Crystal  Symmetry  System  Theory  Remark  Result
Ba3SrMg2Si4O14  Cm  -  r²SCAN  -  isochoric heat capacity (50 K) 82 J/(mol K); isochoric heat capacity (100 K) 192 J/(mol K); isochoric heat capacity (200 K) 336 J/(mol K); isochoric heat capacity (298 K) 422 J/(mol K); isochoric heat capacity (600 K) 535 J/(mol K); isochoric heat capacity (1000 K) 574 J/(mol K)
ordered Si0.5Ge0.5  P-6m2  -  r²SCAN  -  lowest optical phonon at the zone centre (negative if imaginary) 77.74 cm⁻¹; mean linear thermal expansion coefficient at 300 K 4.128 10⁻⁶/K; thermal expansion coefficient across the c axis at 300 K 3.927 10⁻⁶/K; thermal expansion coefficient along the c axis at 300 K 4.529 10⁻⁶/K; mean Grüneisen parameter at 300 K 0.629; heat capacity at constant pressure at 300 K 21.44 J/(mol K)
cobalt germanide (CoGe2)  P-62m  -  PBEsol+DMFT  -  electronic heat capacity coefficient γ 9.129 mJ/(mol K²)
ZnAl3 intermetallic  Cmmm  -  r²SCAN  -  energy above hull 29 meV/atom; cohesive energy 3.03 eV/atom; states at Fermi level 0.32 per eV per atom; unenhanced Sommerfeld coefficient 3.04 mJ/(mol K²); density 3.89 g/cm³
CoMn2S4  Fd-3m  -  r²SCAN  -  energy above hull 4 meV/atom; cohesive energy 4.12 eV/atom; states at Fermi level 0.34 per eV per atom; unenhanced Sommerfeld coefficient 5.60 mJ/(mol K²); density 4.06 g/cm³
iron palladium sulfide (FePdS2)  P-6m2  at 4 GPa  PBEsol+DMFT  -  electronic heat capacity coefficient γ 11.148 mJ/(mol K²)
ordered Hf0.5Zr0.5Ag  P4mm  -  r²SCAN  -  energy above hull 0.0 meV/atom; cohesive energy 4.56 eV/atom; states at Fermi level 0.54 per eV per atom; unenhanced Sommerfeld coefficient 2.54 mJ/(mol K²); density 10.25 g/cm³; formation energy with spin-orbit coupling -0.119 eV/atom
Ti2Fe7 intermetallic  Fmmm  -  PBEsol+DMFT  -  electronic heat capacity coefficient γ 120.96 mJ/(mol K²)
Hf2MnCo3 intermetallic  P63/mmc  -  PBEsol+DMFT  not the ground state  electronic heat capacity coefficient γ 25.500 mJ/(mol K²)
CrAlGe  F222  -  r²SCAN  -  energy above hull 152 meV/atom; cohesive energy 3.65 eV/atom; states at Fermi level 0.38 per eV per atom; unenhanced Sommerfeld coefficient 2.73 mJ/(mol K²); density 5.79 g/cm³
SrNi3(CO3)4  R32  -  r2SCAN+U  -  isochoric heat capacity (50 K) 46 J/(mol K); isochoric heat capacity (100 K) 138 J/(mol K); isochoric heat capacity (200 K) 248 J/(mol K); isochoric heat capacity (298 K) 310 J/(mol K); isochoric heat capacity (600 K) 412 J/(mol K); isochoric heat capacity (1000 K) 460 J/(mol K)
ordered GeTe0.75Se0.25  R3m  -  PBEsol  -  mean Grüneisen parameter at 300 K 1.289; heat capacity at constant pressure at 300 K 49.54 J/(mol K); entropy at 298.15 K 87.42 J/(mol K)
Cu3AlP2  Pmm2  -  PET-MAD, harmonic, on a structure that the potential relaxed and DFT didn't  -  ratio of the lowest phonon gap's upper edge to its lower (1 if there is no gap) by a learned potential 1; zero-point energy by a learned potential 40.7 meV per atom; vibrational entropy at 298 K by a learned potential 174.6 J/(mol K)
nickel silver copper oxide (NiAg2CuO4)  P2/m  -0.5% biaxial strain in the (001) plane  PBEsol+DMFT  -  electronic heat capacity coefficient γ 15.704 mJ/(mol K²)
Y5AlSn2 intermetallic  I4/mcm  -  r²SCAN  -  energy above hull 97 meV/atom; cohesive energy 4.45 eV/atom; states at Fermi level 0.63 per eV per atom; unenhanced Sommerfeld coefficient 11.84 mJ/(mol K²); density 5.17 g/cm³; formation energy with spin-orbit coupling -0.608 eV/atom
samarium platinum phosphide (Sm2Pt6P3)  I41/amd  -  r²SCAN  4f levels left out  energy above hull 1 meV/atom; states at Fermi level 0.47 per eV per atom; unenhanced Sommerfeld coefficient 12.2 mJ/(mol K²); density 13.48 g/cm³; formation energy with spin-orbit coupling -1.068 eV/atom